DFT results

Formula  Theory  Remark  Vibrational contribution to the entropy at room temperature [k_B per atom]  Zero-point energy per atom [meV/atom]
Te0.68Ge0.32 glass  r2SCAN+rVV10  a learned potential made the glass  5.70  19.9
amorphous Ge37Te30S19Se14  r2SCAN+rVV10  a learned potential made the glass  4.83  28.6